First-principles data

crystal	space group	theory	remark	result
Ir<sub>2</sub>La<sub>2</sub>CsSi<sub>8</sub>	Cmmm, No. 65	r2SCAN	-	magnetic moment 0.00 μB/formula unit
FeV3P4	Pm	r2SCAN	doubtful; another spin order may be lower	total magnetic moment 2.39 μB/formula unit
Cu<sub>6</sub>NaRbS<sub>4</sub>	Cmcm, No. 63	r2SCAN	-	magnetic moment per formula unit 0.00 μB
Co2Ni9Zn	P4/mmm	r2SCAN	-	total magnetic moment 9.80 μB/formula unit
Cs<sub>2</sub>TeBrClF<sub>4</sub>	P2<sub>1</sub>/c, No. 14	r2SCAN	-	magnetic moment per formula unit 0.00 μB
spinel cadmium ferrite	-	r2SCAN	-	total magnetic moment 0.00 μB/formula unit
HfMnSi<sub>2</sub>Se<sub>6</sub>	R3, No. 146	HSE06+D3	-	net moment per formula unit 0.00 μB
KNaSmNbO5	P4/nmm	r2SCAN	4f moments left out	magnetic moment per formula unit 0.00 μB
Sr3Y2Ge3O12	Ia-3d	HSE06	-	net magnetic moment 0.00 μB/formula unit
silver copper sulfide (AgCuS)	Cmcm, No. 63	r2SCANh	-	net magnetic moment 0.00 μB per formula unit
Sc2Os5B4	Pbam	r2SCAN	-	magnetic moment per formula unit 0.00 μB
Mg2H3(BH4)	C2	r2SCAN	-	total spin moment per formula unit 0.00 μB